{"compound": "As2SO6", "space_group": "P2_12_12", "method": "Boltzmann equation in r²SCAN+rVV10", "r2SCAN+vdW average phonon linewidth-to-frequency ratio at room temperature [%]": 14.6}